r²SCAN+U+rVV10 predicts that BaCoCl4 (barium cobalt chloride) in I41/amd, #141 has an effective mass of holes in the a–b plane of 30 mₑ and a c-axis hole mass m_h,c of 7.6 mₑ.
r²SCAN+rVV10 predicts that Rb2CaCd2Te4 (rubidium calcium cadmium telluride) in C2/m, #12 has a hole effective mass at 12 degrees from the crystallographic c direction of 0.32 mₑ, a hole effective mass m_h* at 12° from the (100) normal of 1.3 mₑ and an effective hole mass parallel to b of 3.4 mₑ.
r2SCAN meta-GGA predicts that Bi9Si6O26 in P1, #1 has a hole mass 20° off the (010) normal of 2.9 mₑ, a hole mass along an axis tilted 11° from [011] of 4.8 mₑ and a hole effective mass m_h* at 2° from the (100) normal of 12 mₑ.
r2SCAN meta-GGA gives MgMnSe2 (magnesium manganese selenide) in R-3m, #166 an effective mass of holes in the a–b plane of 0.92 mₑ and a c-axis hole mass m_h,c of 0.87 mₑ.
r²SCAN+rVV10 gives BaGa4Se7 in Pmn21 an effective hole mass parallel to b of 0.48 mₑ, a hole effective mass along the a axis of 5.1 mₑ and a c-axis hole mass m_h,c of 7.0 mₑ.
r²SCAN+rVV10 gives Ta3SCl7 in Cm, #8 an effective hole mass parallel to b of 5.5 mₑ, a hole effective mass along the a axis of 8.0 mₑ and an effective mass of holes along c* of 16 mₑ.
r2SCAN meta-GGA predicts that AcScIrO6 (actinium scandium iridium oxide) in P312, #149 has an effective mass of holes in the a–b plane of 3.9 mₑ and a c-axis hole mass m_h,c of 6.7 mₑ.
r²SCAN+rVV10 gives Cs2NaInI4 in P2/m a m_h at 4° to [100] of 0.94 mₑ, an effective hole mass parallel to b of 2.2 mₑ and a hole effective mass at 4° from the c* axis of 3.0 mₑ.
r2SCAN meta-GGA predicts that AgCuVO4 in Pnma has a hole effective mass along the a axis of 4.1 mₑ, an effective hole mass parallel to b of 8.5 mₑ and a c-axis hole mass m_h,c of 8.5 mₑ.
r2SCAN meta-GGA predicts that GaAlO3 (gallium aluminum oxide) in R32, #155 has an effective mass of holes in the a–b plane of 2.6 mₑ and a c-axis hole mass m_h,c of 2.9 mₑ.
r²SCAN+rVV10 gives C10H9ClO3 in P-1 a hole mass along an axis tilted 13° from [1−1−1] of 2.6 mₑ, a hole mass along an axis tilted 27° from [101] of 8.3 mₑ and a hole mass along an axis tilted 21° from [110] of 32 mₑ.
r²SCAN+U gives SrV2(PO4)2·2H2O in C2/m, #12 a m_h at 5° to [100] of 5.8 mₑ, an effective hole mass parallel to b of 12 mₑ and a hole effective mass at 5° from the c* axis of 20 mₑ.